Task: estimate the r2SCAN meta-GGA result for Gd2Ni2Al in Immm.
Answer: elastic modulus c44 23.4 GPa, elastic modulus c55 32.2 GPa and elastic modulus c66 50.3 GPa